Simulation summary

crystal	space group	functional	energy above the convex hull [meV atom⁻¹]	cohesive energy [eV atom⁻¹]	D_calc [g/cm^3]	formation energy with SOC [eV atom⁻¹]
CsSrIrCl6	#149	r2SCAN+rVV10	89	3.80	3.42	-1.784